DFT results

We ran r2SCAN+rVV10 on LiCu3HfS4 [P-43m, cubic] and found that its volume of the unit cell (Z = 1) is 170.5 Å³.

We ran rigid-ion Morse (force field) on CaZrO3 (calcium zirconate) [R-3, rhombohedral] and found that its unit-cell volume (hexagonal axes, 30 atoms) is 417.6 Å³.

When CuCd2InSe4 [I-42m, tetragonal] is calculated with PET-OMAD-S+D3(BJ) (machine-learned potential), the unit cell volume (16 atoms) is 403.1 Å³.

We ran r2SCAN on Ti3GaAl2 [Cmmm, orthorhombic] and found that its volume of the unit cell (Z = 2) is 189.9 Å³.